r2SCAN+rVV10 predicts that C₁₂H₈Cl₂MnN₄ (P2₁/c) has an elastic stiffness constant C11 of 30.7 GPa, an elastic stiffness constant C12 of 8.6 GPa, an elastic stiffness constant C13 of 7.5 GPa, an elastic stiffness constant C22 of 28.6 GPa, an elastic stiffness constant C23 of 15.3 GPa and an elastic stiffness constant C33 of 27.6 GPa.